Computed values

ZrSeS in #156; r²SCAN+rVV10 and r²SCAN; Frohlich constant for electrons: 1.34; binding energy of the electron polaron: 42 meV; electron effective mass including polaronic renormalisation: 0.87 mₑ; hole Fröhlich parameter αh: 1.06; hole polaron stabilization energy: 33 meV; polaronic hole mass: 0.53 mₑ
γ-Ca2SiO4 in #62, at 300 kelvin; r2SCAN; percentage ratio of third-order to harmonic forces under classical thermal sampling: 14; % of heat-carrying phonon scattering from 4ph processes: 4; percentage contribution of tunneling to thermal conductivity: 6